Calculated properties

NaHSeO4 (P21/c), at 300 K | r2SCAN meta-GGA | wavenumber below which modes carry 50% of the heat in a polycrystal with 100 nm grains: 45 cm⁻¹ | wavenumber below which modes carry 90% of the heat in a polycrystal with 100 nm grains: 129 cm⁻¹
CaAl2SiO8H4 (I41/a), at 300 K | r2SCAN meta-GGA | wavenumber below which modes carry 50% of the heat in a polycrystal with 100 nm grains: 112 cm⁻¹
AlCo2Nb2Sb (I-42d), at 600 K | r2SCAN meta-GGA | wavenumber below which modes carry 50% of the heat in a polycrystal with 100 nm grains: 99 cm⁻¹ | wavenumber below which modes carry 90% of the heat in a polycrystal with 100 nm grains: 190 cm⁻¹
Mg2SeS (R-3m), at 600 K | r2SCAN meta-GGA | wavenumber below which modes carry 50% of the heat in a polycrystal with 100 nm grains: 98 cm⁻¹ | wavenumber below which modes carry 90% of the heat in a polycrystal with 100 nm grains: 239 cm⁻¹
PtKIO6 (P312), at 600 K | r2SCAN meta-GGA | wavenumber below which modes carry 50% of the heat in a polycrystal with 100 nm grains: 77 cm⁻¹ | wavenumber below which modes carry 90% of the heat in a polycrystal with 100 nm grains: 223 cm⁻¹
half-Heusler NiTmSb, at 300 K | r2SCAN meta-GGA | wavenumber below which modes carry 50% of the heat in a polycrystal with 100 nm grains: 83 cm⁻¹ | wavenumber below which modes carry 90% of the heat in a polycrystal with 100 nm grains: 149 cm⁻¹
MnSrBaO4 (I4mm), at 300 K | r²SCAN+U | wavenumber below which modes carry 50% of the heat in a polycrystal with 100 nm grains: 89 cm⁻¹ | wavenumber below which modes carry 90% of the heat in a polycrystal with 100 nm grains: 344 cm⁻¹
KNaTeO3·3H2O (P31c), at 300 K | r2SCAN meta-GGA | wavenumber below which modes carry 50% of the heat in a polycrystal with 100 nm grains: 42 cm⁻¹
MgIrTaO6 (P42nm), at 300 K | r2SCAN meta-GGA | wavenumber below which modes carry 50% of the heat in a polycrystal with 100 nm grains: 84 cm⁻¹ | wavenumber below which modes carry 90% of the heat in a polycrystal with 100 nm grains: 214 cm⁻¹
SnRuFeHf (F-43m), at 300 K | r2SCAN meta-GGA | wavenumber below which modes carry 50% of the heat in a polycrystal with 100 nm grains: 106 cm⁻¹ | wavenumber below which modes carry 90% of the heat in a polycrystal with 100 nm grains: 175 cm⁻¹
CaMg2SbAs (P3m1), at 600 K | r²SCAN+rVV10 | wavenumber below which modes carry 50% of the heat in a polycrystal with 100 nm grains: 65 cm⁻¹ | wavenumber below which modes carry 90% of the heat in a polycrystal with 100 nm grains: 130 cm⁻¹
MgHgS2 (Pmc21), at 300 K | r2SCAN meta-GGA | wavenumber below which modes carry 50% of the heat in a polycrystal with 100 nm grains: 96 cm⁻¹ | wavenumber below which modes carry 90% of the heat in a polycrystal with 100 nm grains: 192 cm⁻¹
NiNaH3 (Pm-3m), at 300 K | r2SCAN meta-GGA | wavenumber below which modes carry 50% of the heat in a polycrystal with 100 nm grains: 160 cm⁻¹ | wavenumber below which modes carry 90% of the heat in a polycrystal with 100 nm grains: 236 cm⁻¹
Mg2BN2Cl (Pbca), at 600 K | r2SCAN meta-GGA | wavenumber below which modes carry 50% of the heat in a polycrystal with 100 nm grains: 64 cm⁻¹ | wavenumber below which modes carry 90% of the heat in a polycrystal with 100 nm grains: 359 cm⁻¹
MgZn2S3 (Imm2), at 600 K | r2SCAN meta-GGA | wavenumber below which modes carry 50% of the heat in a polycrystal with 100 nm grains: 62 cm⁻¹ | wavenumber below which modes carry 90% of the heat in a polycrystal with 100 nm grains: 137 cm⁻¹
DyNiSO7H3 (Pnma), at 300 K | r²SCAN+U | wavenumber below which modes carry 50% of the heat in a polycrystal with 100 nm grains: 56 cm⁻¹ | wavenumber below which modes carry 90% of the heat in a polycrystal with 100 nm grains: 251 cm⁻¹
BeCdTe2 (Pmc21), at 300 K | r²SCAN+rVV10 | wavenumber below which modes carry 50% of the heat in a polycrystal with 100 nm grains: 48 cm⁻¹ | wavenumber below which modes carry 90% of the heat in a polycrystal with 100 nm grains: 114 cm⁻¹
FeCrO3 (R-3), at 300 K | r²SCAN+U | wavenumber below which modes carry 50% of the heat in a polycrystal with 100 nm grains: 130 cm⁻¹ | wavenumber below which modes carry 90% of the heat in a polycrystal with 100 nm grains: 273 cm⁻¹
IrPTe (P21/c), at 600 K | r2SCAN meta-GGA | wavenumber below which modes carry 50% of the heat in a polycrystal with 100 nm grains: 98 cm⁻¹ | wavenumber below which modes carry 90% of the heat in a polycrystal with 100 nm grains: 141 cm⁻¹
Mg2GeO4 (Pnma), at 300 K | r2SCAN meta-GGA | wavenumber below which modes carry 50% of the heat in a polycrystal with 100 nm grains: 104 cm⁻¹ | wavenumber below which modes carry 90% of the heat in a polycrystal with 100 nm grains: 230 cm⁻¹
AlFe4VSi2 (R-3m), at 300 K | r2SCAN meta-GGA | wavenumber below which modes carry 50% of the heat in a polycrystal with 100 nm grains: 212 cm⁻¹ | wavenumber below which modes carry 90% of the heat in a polycrystal with 100 nm grains: 314 cm⁻¹
SmCrTeO6 (P-31c), at 300 K | r²SCAN+U | wavenumber below which modes carry 50% of the heat in a polycrystal with 100 nm grains: 89 cm⁻¹ | wavenumber below which modes carry 90% of the heat in a polycrystal with 100 nm grains: 327 cm⁻¹
Mg3N2 (R-3c), at 600 K | r2SCAN meta-GGA | wavenumber below which modes carry 50% of the heat in a polycrystal with 100 nm grains: 162 cm⁻¹ | wavenumber below which modes carry 90% of the heat in a polycrystal with 100 nm grains: 377 cm⁻¹
TaScMg2O6 (R3), at 300 K | r2SCAN meta-GGA | wavenumber below which modes carry 50% of the heat in a polycrystal with 100 nm grains: 91 cm⁻¹ | wavenumber below which modes carry 90% of the heat in a polycrystal with 100 nm grains: 279 cm⁻¹
Fe3P2O10H2 (P21/c), at 300 K | r²SCAN+U | wavenumber below which modes carry 50% of the heat in a polycrystal with 100 nm grains: 80 cm⁻¹ | wavenumber below which modes carry 90% of the heat in a polycrystal with 100 nm grains: 205 cm⁻¹
ThSm2S5 (Pnma), at 300 K | r2SCAN meta-GGA | wavenumber below which modes carry 50% of the heat in a polycrystal with 100 nm grains: 45 cm⁻¹ | wavenumber below which modes carry 90% of the heat in a polycrystal with 100 nm grains: 127 cm⁻¹
MnNa6S4 (P63mc), at 300 K | r2SCAN meta-GGA | wavenumber below which modes carry 50% of the heat in a polycrystal with 100 nm grains: 46 cm⁻¹ | wavenumber below which modes carry 90% of the heat in a polycrystal with 100 nm grains: 153 cm⁻¹
Al2SbTe4 (P4/nnc), at 300 K | r²SCAN+rVV10 | wavenumber below which modes carry 50% of the heat in a polycrystal with 100 nm grains: 34 cm⁻¹ | wavenumber below which modes carry 90% of the heat in a polycrystal with 100 nm grains: 131 cm⁻¹
Al2Se2S (I41md), at 600 K | r²SCAN+rVV10 | wavenumber below which modes carry 50% of the heat in a polycrystal with 100 nm grains: 41 cm⁻¹ | wavenumber below which modes carry 90% of the heat in a polycrystal with 100 nm grains: 168 cm⁻¹
β-NaFeO2-type SnMgN2, at 300 K | r2SCAN meta-GGA | wavenumber below which modes carry 50% of the heat in a polycrystal with 100 nm grains: 96 cm⁻¹ | wavenumber below which modes carry 90% of the heat in a polycrystal with 100 nm grains: 251 cm⁻¹
IrCa3O6 (P21/c), at 600 K | r2SCAN meta-GGA | wavenumber below which modes carry 50% of the heat in a polycrystal with 100 nm grains: 69 cm⁻¹ | wavenumber below which modes carry 90% of the heat in a polycrystal with 100 nm grains: 255 cm⁻¹
Ba2PO3N (Pnma), at 300 K | r2SCAN meta-GGA | wavenumber below which modes carry 50% of the heat in a polycrystal with 100 nm grains: 49 cm⁻¹ | wavenumber below which modes carry 90% of the heat in a polycrystal with 100 nm grains: 253 cm⁻¹